crystal, symmetry, method, result
InPb2LiS4, C2/m, r2SCAN+rVV10, mass per unit volume 6.10 g/cc; cohesive energy of the solid 3.69 eV per atom
Tl3As2Cl9, P-3m1, r2SCAN+rVV10, mass per unit volume 4.81 g/cc; energy above the convex hull of competing phases -7 meV per atom; cohesive energy of the solid 2.83 eV per atom